{"formula": "Cu3SbS3", "sg": "P212121", "xc": "r²SCAN", "highest longitudinal piezoelectric constant e [C/m²]": 0.20, "maximum longitudinal piezoelectric strain constant [pC/N]": 5.0, "max. shear d coefficient [pC/N]": 11.3, "magnitude of the hydrostatic piezoelectric coefficient dh [pC/N]": 0.0, "maximum g33 over all directions [mV m/N]": 47.3, "largest electromechanical coupling k_t² [%]": 0.5}
{"formula": "CoRh2TiO6", "sg": "R3", "xc": "r2SCAN+U and HSE06", "highest longitudinal piezoelectric constant e [C/m²]": 1.40, "maximum longitudinal piezoelectric strain constant [pC/N]": 7.1, "max. shear d coefficient [pC/N]": 13.3, "magnitude of the hydrostatic piezoelectric coefficient dh [pC/N]": 2.7, "maximum g33 over all directions [mV m/N]": 47.7, "largest electromechanical coupling k_t² [%]": 4.0}